First-principles data

Q: What does r²SCAN give for ScRh2Sn in I4/mmm?
A: The volume of the unit cell is 131.1 Å³, the number of formula units Z is 2 and the volume per atom is 16.39 Å³.

Q: What does r²SCAN+rVV10 give for C4 Hf3 Nb1 in Cmmm?
A: The unit cell volume (Z = 2) is 192.6 Å³.

Q: What does r²SCAN give for Hf2Fe3Ga4 in Fmmm?
A: The cell volume V (36 atoms) is 537.8 Å³.

Task: estimate the r²SCAN result for Al2 Mg1 S1 Se1 Te2 in P1.
Answer: unit-cell volume 198.1 Å³ and number of formula units Z 1